Computed values

When CuMnIn4Se8 (R3m) is calculated with r2SCAN+rVV10, the log-log slope of magnetic moment versus volume is 0.50 and the K is 65.9 GPa. We ran MS2 on Sr5PbSe6 (P-31m) and found that its cell volume per atom is 30.9 Å^3/atom. When Rb3BP2 (C2/c) is calculated with r2SCAN+rVV10, the E(VB) − E(VB−1) is 0.01 eV. When Pu2P3N7 (P21212) is calculated with r2SCAN, the B/G ratio is 1.71, the longitudinal sound velocity is 6.52 km s⁻¹, the transverse elastic wave velocity vt is 3.74 km s⁻¹, the average sound velocity is 4.15 km s⁻¹, the Debye temp. is 540 K and the minimum lattice thermal conductivity is 1.5 W/mK. When Li on Cd's site in CaAl2Si2-type BaCd2As2 (P-3m1) (in the growth that favours it most) is calculated with r2SCAN+rVV10 with HSE06 band edges, the formation energy in the 0 charge state with the Fermi level at the valence band maximum is 0.35 eV and the formation energy in the -1 charge state with the Fermi level at the valence band maximum is 0.36 eV. When a Va_Sn center in Ruddlesden–Popper Ba3Sn2O7 (in the growth environment that most promotes this defect) is calculated with r2SCAN with HSE06 band edges, the formation energy in the +4 charge state with the Fermi level at the valence band maximum is 2.68 eV, the formation energy in the +3 charge state with the Fermi level at the valence band maximum is 2.91 eV, the formation energy in the +2 charge state with the Fermi level at the valence band maximum is 3.77 eV, the formation energy in the +1 charge state with the Fermi level at the valence band maximum is 4.73 eV, the formation energy in the 0 charge state with the Fermi level at the valence band maximum is 5.91 eV and the formation energy in the -1 charge state with the Fermi level at the valence band maximum is 7.44 eV. We ran PET-OMat-S (machine-learned potential) on IrPd2Zn5 (I4/mmm) and found that its compression modulus is 140 GPa. We ran r2SCAN on the (012) surface of Ni4GeSi3 (P21/m) (ending in GeSi3 over 4 Ni) and found that its surface energy γ is 1.58 J/m^2.